[DFT (LDA)] OsClBr3 (Cc) (remark: doubtful: the moment doesn't fit the electron count, so bands are partly filled on this k-mesh): largest single-site spin moment (m_max) = 1.093 Bohr magnetons
[DFT-HSE06] L12 Pt3Cr (Pm-3m), Ga_Cr, 1 out of 8: largest single-site spin moment (m_max) = 3.439 Bohr magnetons